Simulation summary

orthorhombic Ti2NbC3 in No. 62 by r²SCAN → (ρλ)_max (worst transport axis) 14.8 ×10⁻¹⁶ Ω m²